According to PET-MAD-S 1.6 (machine-learned potential), orthorhombic Mg₅Pt₃ (Cmmm) has a volume of the unit cell of 263.8 Å³, a number of formula units Z of 2 and a volume per atom of 16.49 Å³.
At the PBE+D3(BJ) level, Ga2CS (P3m1) shows a cell volume of 64.96 Å³ and a number of formula units Z of 1.
According to r²SCAN, monoclinic BiLi₃O₆Zn₂ (C2/m) has a unit-cell volume (Z = 2) of 241.2 Å³.
According to LDA, triclinic PdPtS₈Sn₂ (P-1) has a cell volume V (Z = 1) of 231.9 Å³.
According to GGA-PBEsol, monoclinic GeN₈Si₂SnZr₂ (Pm) has a unit cell volume of 192.2 Å³, a number of formula units Z of 1 and a volume per atom of 13.73 Å³.
At the r²SCAN+rVV10 level, trigonal H₄Mg₃O₅ (P-3m1) shows a unit cell volume of 97.92 Å³ and a number of formula units Z of 1.
According to PET-MAD-S 1.6+D3(BJ) (machine-learned potential), rhombohedral MgSc₂Te₄ (R-3m) has a unit cell volume (hexagonal axes) of 604.2 Å³ and a number of formula units Z of 3.
According to GGA-PBEsol, monoclinic Pb₅S₃SeSnTe₂ (Cm) has a cell volume (24 atoms) of 676.0 Å³.
At the GGA-PBEsol level, YSc2In2N5 (C2/c) shows a cell volume V (40 atoms) of 495.9 Å³.
At the BLYP+D3(BJ) level, Pb2AlBiO6 (Fm-3m) shows a conventional cell volume of 539.0 Å³, a number of formula units Z of 4 and a volume per atom of 13.48 Å³.
According to LAK, TiAs (P63/mmc) has a cell volume (8 atoms) of 142.0 Å³.
At the r²SCAN level, LaPdGa3Ge (I4mm) shows a volume of the unit cell (24 atoms) of 484.6 Å³ and a volume per atom of 20.19 Å³.